First-principles data

crystal; symmetry; theory; result
orthorhombic intermetallic MgRu₅Al₆; Immm, no. 71; DFT (r2SCAN); "interband ε2 (0.5 eV) 21; interband ε2 (0.75 eV) 26; interband ε2 (1 eV) 25; interband ε2 (1.25 eV) 23; interband ε2 (1.5 eV) 23; interband ε2 (2 eV) 20"
monoclinic As₂GaSe₃Y₆; C2/m, no. 12; DFT (r2SCAN); "interband ε2 (3 eV) 7.6; interband ε2 (5 eV) 7.1"
tetragonal Sr₂PtGa₄Ge₃ (strontium platinum gallium germanide); P-4m2, no. 115; DFT (r2SCAN); "interband ε2 (0.5 eV) 72; interband ε2 (0.75 eV) 35; interband ε2 (1 eV) 27; interband ε2 (1.25 eV) 29; interband ε2 (1.5 eV) 24; interband ε2 (2 eV) 25"
Sc4GeBiSe2; P2/m; DFT (r2SCAN); "interband ε2 (0.5 eV) 2.1; interband ε2 (0.75 eV) 4.6; interband ε2 (1 eV) 8.1; interband ε2 (1.25 eV) 11; interband ε2 (1.5 eV) 13; interband ε2 (2 eV) 14"
trigonal intermetallic La₂Ga₆Sn; P-3m1, no. 164; DFT (r2SCAN); "interband ε2 (3 eV) 19; interband ε2 (5 eV) 5.9"